DFT results

Bi2InO6Sc (space group R3) by DFT-r2SCAN (remark: signs depend on the cell's orientation) → piezoelectric stress constant (e11) -0.11 C m⁻², piezoelectric stress constant (e14) -0.33 C m⁻², piezoelectric stress constant (e15) 2.52 C m⁻², piezoelectric stress constant (e22) 1.86 C m⁻², piezoelectric stress constant (e31) 3.06 C m⁻², piezoelectric stress constant (e33) 2.48 C m⁻²
NiO4TcZn (space group P1) by r2SCAN+U shifted to the HSE06 gap → E_onset (direct absorption, α = 1/μm) 2.83 eV, computed excess of the optical onset over the energy gap 0.06 eV, E_onset (direct absorption, α = 10/μm) 3.24 eV, α_direct at λ = 589 nm 0.00 per μm, ideal PCE at 0.5 μm absorber thickness (direct transitions only) 6.4 %
Bi3La6SbTe2 (space group C2/m), neutral point defect Va_Te, supercell of 36 atoms by DFT-HSE06 → average DOS within approximately ±0.4 eV of the Fermi level 0.343 states/eV per atom
CaHgO8S2 (space group P-3m1) by DFT-r2SCAN → me* 0.84 m_e
Li2MnS4Sn (space group Pc) by DFT-r2SCAN → K0 39 GPa
FeMnSn4 (space group I422) by r2SCAN+rVV10 → maximum on-site magnetic moment 3.36 μB, saturation magnetic polarisation Js 0.00 T, magnitude of the spin polarisation P at the Fermi energy 0.00 %, energy by which FM order is favored over the best competing order -56 meV per magnetic atom
HoOPZn (space group P63mc) by DFT-r2SCAN → K0 113 GPa
Ibam SiSe2(110) on R-3m CuAlO2(01-12) by r2SCAN+rVV10 with HSE06 band edges → VBO (SiSe2 relative to CuAlO2) -0.68 eV, CBO (SiSe2 relative to CuAlO2) -1.52 eV
Zr3AlC (space group Cmcm) by DFT-r2SCAN (remark: without LO-TO splitting) → top zone-centre optical mode 546 cm^-1
NiSi2(110) [Fm-3m] on BaWO4(001) [I41/a] by r2SCAN+rVV10 → smallest cross-interface atomic separation 1.66 angstrom, interface dipole potential step ΔV 1.26 eV
IrSiTi (space group Pnma) by MVS → average DOS within approximately ±0.4 eV of the Fermi level 0.590 states/eV per atom
Cl4CrLi2 (space group C2/c) by r2SCAN+U → ⟨μ_spin(Cr)⟩ including induced moments 4 μB
RbCeAuSe3 (space group Cmcm) by r2SCAN+rVV10 → principal component of the electric field gradient at the rubidium site 1.52 ×10²¹ V/m², electric field gradient asymmetry η at the rubidium nucleus 0.75, Rb NQCC (absolute value) 4.90 MHz, frequency of the uppermost Rb NQR line 2.66 MHz
LiN4Sc2Ta (space group Fmm2) by DFT-r2SCAN → principal component of the electric field gradient at the lithium site 0.19 ×10²¹ V/m², electric field gradient asymmetry η at the lithium nucleus 0.09, Li NQCC (absolute value) 0.184 MHz, frequency of the uppermost Li NQR line 0.092 MHz, principal component of the electric field gradient at the scandium site 1.62 ×10²¹ V/m², electric field gradient asymmetry η at the scandium nucleus 0.03
Al2InY6Zn3 (space group Immm) by DFT-PBEsol → K0 68 GPa
O8Sn3Zn2 (space group C2/m) by DFT-PBEsol → maximum zone-centre phonon frequency ω_max of the modelled cell 653.0 cm^-1
Ba2DyO6Sb (space group Fm-3m), point defect N_O, at the defect's most favorable μ limit by r2SCAN with HSE06 band edges → formation energy for EF in the middle of the band gap 2.32 eV
Rh2PdSn (space group I4/mmm), neutral Rh vacancy, 32-atom cell by DFT-PBEsol → average DOS within approximately ±0.4 eV of the Fermi level 1.047 states/eV per atom
Al2Ga4P3Sb3 (space group P3m1) by PET-OMAD-S (machine-learned potential) → K0 60 GPa
C15H18ClF2NO (space group C2) by r2SCAN+rVV10 → average Bader volume of C 8.7 Å^3, average Bader volume of H 5.8 Å^3, average Bader volume of O 13.9 Å^3, average Bader volume of N 8.3 Å^3, average Bader volume of Cl 34.4 Å^3, average Bader volume of F 15.5 Å^3
CaLuO4Y (space group Pnma) by an estimate of Ce³⁺'s light (r2SCAN+U ΔSCF and a learned potential's force constants) → estimated Ce³⁺ Stokes shift 0.36 eV, estimated FWHM of each of the two Ce³⁺ emission bands at 300 K 256 meV
AlClH4Na2O4 (space group P4/nmm) by DD-r2SCANH → computed largest Eg near the Fermi energy 9.250 eV, computed HOMO-LUMO energy gap ΔEHL 9.250 eV
DyNi4Si (space group Cmmm) by r2SCAN, with independent particles → film extinction coefficient at 365 nm 2.27, refractive index n of the film at 365 nm 1.77
Ag2FeGeS4 (space group I-42m) by DFT-r2SCAN → energy offset ΔE to the next same-spin valence band 0.42 eV
KGdMgSe3 (space group Cmcm) by r2SCAN+rVV10 → potassium 3p occupation number per atom 6.0, band center ε_3p − E_VBM of occupied K states -13.12 eV, gadolinium 5d occupation number per atom 1.9, gadolinium 4f occupation number per atom 7.1, band center ε_4f − E_VBM of occupied Gd states -4.28 eV, selenium 4p occupation number per atom 5.0
Cu2Pd5Zn2 (space group Cm) by DFT-r2SCAN → unscreened Drude ħω_p 5.03 eV, smallest eigenvalue of the unscreened plasma frequency tensor 4.40 eV, plasmonic FOM (−Re ε/Im ε) at 633 nm 0.53, solar energy absorption of an opaque layer 33 %, visible light transmission (VLT) through a 10 nm film 27 %, spectral width of the indefinite-permittivity range 0.00 eV
NiSe3V (space group Ama2) by r2SCAN+rVV10 → mean Bader charge on nickel atoms 0.32 e, mean Bader charge on vanadium atoms 1.38 e, mean Bader charge on selenium atoms -0.57 e
CuS2Sc (space group C2/m) by r2SCAN shifted to the HSE06 gap → refractive index at 589 nm for light polarized nearly perpendicular to the ab plane 3.08, refractive index n along [010] at λ = 589 nm 3.29, real part of the refractive index at 589 nm with the electric field 3° off the a axis 3.37
C2RhZr4 (space group Cmcm) by DFT-r2SCAN → lightness in the CIE L*a*b* color space 73, redness (a*) 2, CIELAB yellow-blue coordinate b* 5, chroma C* 5
Li4ReS6W (space group R-3), 1:1 superlattice by DFT-r2SCAN → V/N 15.0 Å³/atom
Sc2SnZn3 (space group Fmmm) by DFT-r2SCAN → Sc 3d contribution to N(EF) in states per eV per Sc atom 1.15, Zn 3d contribution to N(EF) in states per eV per Zn atom 0.013, Sn 5s contribution to N(EF) in states per eV per Sn atom 0.007, Sn 5p contribution to N(EF) in states per eV per Sn atom 0.12
GaMg2Pd2 (space group C2/c) by DFT-r2SCAN → ε2^inter(3 eV) 9.3, ε2^inter(5 eV) 4.8